compound & symmetry & method & result \\
\hline
Rh4PdPt8 & C2/m & r²SCAN & volume 14.9 Å³/atom \\
Co$_{2}$O$_{3}$ (cobalt(III) oxide) & No. 61 & r2SCAN+U & isochoric specific heat at 298 K 0.480 J/(g K) \\